Simulation summary

When a pair of Nb_W and W_Nb antisite defects in NbW5Mo4 (space group P4/mmm) (charge: 0) is calculated with DFT-r2SCAN, the total energy change on exchanging the positions of two nearby atoms is -0.33 eV.

When one bismuth and one iridium atom with their lattice sites swapped in Bi3IrO7 (space group P-1) (charge: 0) is calculated with DFT-r2SCAN, the total energy change on exchanging the positions of two nearby atoms is 1.86 eV.

We ran DFT-r2SCAN on Sn and Sr on each other's sites in Sr3Sn2O7 (space group Cmcm) (charge: 0) and found that its total energy change on exchanging the positions of two nearby atoms is 3.91 eV.

When Pd and Sc on each other's sites in L12 ScPd3 (space group Pm-3m) (charge: 0) is calculated with DFT-r2SCAN, the total energy change on exchanging the positions of two nearby atoms is 1.88 eV.

We ran DFT-r2SCAN on a pair of Ge_Sn and Sn_Ge antisite defects in Ca2SnGe2 (space group P4/mbm) (charge: 0) and found that its total energy change on exchanging the positions of two nearby atoms is 0.65 eV.

We ran DFT-r2SCAN on a pair of Mn_Pt and Pt_Mn antisite defects in Cu3Au-type MnPt3 (charge: 0) and found that its total energy change on exchanging the positions of two nearby atoms is 1.21 eV.

When a pair of Cu_Nb and Nb_Cu antisite defects in sulvanite copper niobium sulfide (charge: 0) is calculated with DFT-r2SCAN, the total energy change on exchanging the positions of two nearby atoms is 3.12 eV.

We ran DFT-r2SCAN on a pair of Ca_W and W_Ca antisite defects in calcium wolframate (space group I4_1/a) (charge: 0) and found that its total energy change on exchanging the positions of two nearby atoms is 5.93 eV.

We ran DFT-r2SCAN on a pair of Sr_Ti and Ti_Sr antisite defects in Ruddlesden-Popper distrontium titanate (charge: 0) and found that its total energy change on exchanging the positions of two nearby atoms is 5.61 eV.

We ran DFT-r2SCAN on Rh and Sc on each other's sites in B2 ScRh (space group Pm-3m) (charge: 0) and found that its total energy change on exchanging the positions of two nearby atoms is 4.06 eV.

When a pair of Ge_Y and Y_Ge antisite defects in yttrium digermanate (space group P4_32_12) (charge: 0) is calculated with DFT-r2SCAN (remark: ends as another defect, in which an exchanged atom lies far from the site that it was given), the total energy change on exchanging the positions of two nearby atoms is 3.87 eV.

When a pair of In_Sc and Sc_In antisite defects in ScInO3 (space group R-3) (charge: 0) is calculated with DFT-r2SCAN, the total energy change on exchanging the positions of two nearby atoms is 0.14 eV.

When a pair of Ba_Sn and Sn_Ba antisite defects in BaSn (space group Cmcm) (charge: 0) is calculated with DFT-r2SCAN, the total energy change on exchanging the positions of two nearby atoms is 3.56 eV.

When a pair of Al_Ni and Ni_Al antisite defects in La5Ni2Al3 (space group Cmcm) (charge: 0) is calculated with DFT-r2SCAN, the total energy change on exchanging the positions of two nearby atoms is 1.02 eV.

We ran DFT-r2SCAN on a pair of Co_U and U_Co antisite defects in CoUS3 (space group Pnma) (charge: 0) and found that its total energy change on exchanging the positions of two nearby atoms is 2.56 eV.